Computed values

Calculations on Cd2SeTe (P-4m2) with PET-OMAD-S (machine-learned potential) yield a volume of the conventional unit cell of 124.4 Å³ and a number of formula units Z of 1.
Calculations on Sr3Mg9Zn2 (No. 71) with DFT (r2SCAN) yield a unit-cell volume of 772.0 Å³ and a number of atoms in the cell of 28.
Calculations on LiAuCl2 (R-3m) with r2SCAN+rVV10 yield a unit cell volume (hexagonal axes, Z = 3) of 246.7 Å³.
Calculations on WTaPd4 (No. 123) with PET-OMAD-S (machine-learned potential) yield a cell volume V (6 atoms) of 90.74 Å³.
Calculations on W3Rh (No. 223) with r2SCAN+SOC yield a conventional cell volume of 123.5 Å³, a number of formula units Z of 2 and a volume per atom of 15.44 Å³.
With r2SCAN+rVV10, we obtain for NaTlBaO3 (No. 15) a cell volume V of 384.5 Å³ and a number of formula units Z of 4.
With DFT-PBEsol, we obtain for B2 CoFe (No. 221) a cell volume V of 22.19 Å³, a number of atoms in the cell of 2 and a volume per atom of 11.09 Å³.
Calculations on Pd2AgAu (No. 10) with MS-PBEl yield a volume of the unit cell (4 atoms) of 63.22 Å³ and a volume per atom of 15.81 Å³.
Calculations on CsRbPa2S6 (Fm-3m) with r2SCAN+rVV10 yield a unit cell volume of 1160 Å³, a number of atoms in the cell of 40 and a volume per atom of 28.99 Å³.
With DFT (r2SCAN), we obtain for BiTiF7 (No. 4) a cell volume V of 268.0 Å³ and a number of atoms in the cell of 18.
With r2SCAN+rVV10, we obtain for Pt2CuAl4 (No. 139) a cell volume V (14 atoms) of 207.1 Å³.
With DFT-PBEsol, we obtain for Zr12C6As2PSe3 (No. 189) a cell volume (24 atoms) of 381.3 Å³.
With DFT (r2SCAN), we obtain for Cu2ZnSiSe4 (No. 31) a cell volume (Z = 2) of 337.8 Å³.
Calculations on Sr2Y2LiAgSe6 (No. 38) with DFT-PBEsol yield a conventional cell volume (Z = 2) of 585.0 Å³.
With rVV10, we obtain for C4H9NO4Se (No. 7) a volume of the unit cell (38 atoms) of 372.8 Å³.
Calculations on TiOCl (No. 59) with revPBE (remark: it relaxed far from the starting structure) yield a unit-cell volume (Z = 2) of 132.7 Å³.
With hybrid DFT (HSE06), we obtain for Al2S2Te (No. 109) a unit cell volume (Z = 4) of 513.6 Å³.
Calculations on PdAu3In (No. 156) with DFT-PBE yield a unit cell volume of 102.4 Å³ and a number of formula units Z of 1.
With DFT-PBEsol, we obtain for Ca2ZrTiO6 (No. 123) a conventional cell volume of 126.1 Å³ and a number of formula units Z of 1.
With r2SCAN+rVV10, we obtain for Nb3Te5 (No. 1) a volume of the conventional unit cell (Z = 2) of 408.2 Å³ and a volume per atom of 25.51 Å³.
Calculations on In5BAlN7 (R3m) with DFT (r2SCAN) yield a cell volume V (hexagonal axes, Z = 3) of 463.2 Å³.
Calculations on In2GaAlSb4 (No. 25) with PET-MAD-S 1.6+D3(BJ) (machine-learned potential) yield a volume of the conventional unit cell of 251.9 Å³ and a number of formula units Z of 1.
With DFT (r2SCAN), we obtain for Sc3SiN (P4/mbm) a unit-cell volume of 163.2 Å³, a number of atoms in the cell of 10 and a volume per atom of 16.32 Å³.
With MACE-MPA-0 (machine-learned potential), we obtain for AgBiOTe (No. 129) a unit cell volume of 174.9 Å³, a number of atoms in the cell of 8 and a volume per atom of 21.86 Å³.
With MACE-MPA-0 (machine-learned potential), we obtain for MgCd2Pr (Fm-3m) a unit cell volume (16 atoms) of 400.3 Å³ and a volume per atom of 25.02 Å³.
Calculations on SbSeCl (R-3m) with optB86b-vdW yield a cell volume (hexagonal axes, Z = 6) of 513.7 Å³.
With hybrid DFT (HSE06), we obtain for Aurivillius-phase SrBi2Ta2O9 (No. 36) a cell volume V (56 atoms) of 781.8 Å³.
Calculations on TaNb2Si6 (No. 21) with PET-OMAD-S (machine-learned potential) yield a volume of the conventional unit cell (Z = 2) of 258.6 Å³.
Calculations on BaSrRu4Ge2AsP (No. 38) with PET-OMAD-S (machine-learned potential) yield a volume of the conventional unit cell of 383.1 Å³ and a number of formula units Z of 2.
Calculations on Ba2TiTe4 (No. 139) with DFT-PBEsol yield a volume of the conventional unit cell (14 atoms) of 482.4 Å³.
Calculations on CaV2O5 (No. 59) with DFT (r2SCAN) yield a unit cell volume (Z = 2) of 199.2 Å³.
Calculations on Mg2Cd2HgSeTe4 (Cm) with PET-OMAD-S (machine-learned potential) yield a cell volume of 652.4 Å³ and a number of atoms in the cell of 20.